First-principles data

* PbAl$_{5}$Ba$_{5}$ (space group P-6m2, hexagonal), point defect In$_{\mathrm{Al}}$ (3-fold site), on 1 of 15 sublattice sites: DFT-r2SCAN average DOS within approximately ±0.4 eV of the Fermi level 0.417 states/eV per atom
* B2 RuTi: LAK average DOS within approximately ±0.4 eV of the Fermi level 0.230 states/eV per atom